Computed values

Compound & Symmetry & Functional & Isochoric heat capacity (50 K) [J/(mol K)] & Isochoric heat capacity (100 K) [J/(mol K)] & Isochoric heat capacity (200 K) [J/(mol K)] & Isochoric heat capacity (298 K) [J/(mol K)] & Isochoric heat capacity (600 K) [J/(mol K)] & Isochoric heat capacity (1000 K) [J/(mol K)] \\
\hline
DyCsS2 & R-3m & r2SCAN+rVV10 & 36.8 & 66.8 & 88.4 & 94.4 & 98.4 & 99.2 \\
ScIn3S6 & P21/m & r2SCAN & 64 & 140 & 209 & 229 & 244 & 248 \\
ZrAg2BaS4 & I222 & r2SCAN+rVV10 & 82.4 & 131.2 & 172.0 & 185.6 & 196.0 & 198.4 \\
Au2Ca & Imma & r2SCAN & 40.8 & 61.8 & 71.1 & 73.2 & 74.4 & 74.7 \\
C8H8Cl2N4Zn & Ccce & r2SCAN+rVV10 & 60 & 124 & 186 & 242 & 375 & 460 \\
Sr2P2TeO9 & P-1 & r2SCAN & 52 & 119 & 197 & 244 & 309 & 333 \\
AuNa3O2 & P42/mnm & r2SCAN & 36.6 & 75.0 & 114.6 & 130.2 & 144.0 & 147.6 \\
V4CaO9 & P4/n & r2SCAN+U & 28 & 97 & 197 & 253 & 316 & 336 \\